Computed values

At the r2SCAN+U, harmonic, at constant volume level, Li4MoO5 [Cc] shows a harmonic lattice specific heat at T = 298 K at the r²SCAN+U level of 183 J/(mol K).
At the r2SCAN+U, harmonic, at constant volume level, the nickel iron palladium oxide Ni2FePdO6 [R3, No. 146] shows a harmonic lattice specific heat at T = 298 K at the r²SCAN+U level of 191 J/(mol K).
At the r2SCAN+U, harmonic, at constant volume level, CoCu6O8Cl [Fm-3m, No. 225] (element: Co) shows a harmonic lattice specific heat at T = 298 K at the r²SCAN+U level of 314 J/(mol K).
At the r2SCAN+U, harmonic, at constant volume level, the beryllium aluminum titanium oxide BeAl2TiO6 [Pnma, No. 62] shows a harmonic lattice specific heat at T = 298 K at the r²SCAN+U level of 158 J/(mol K).
According to r2SCAN+U, harmonic, at constant volume, V2W2O11 [P-1] has a harmonic lattice specific heat at T = 298 K at the r²SCAN+U level of 272 J/(mol K).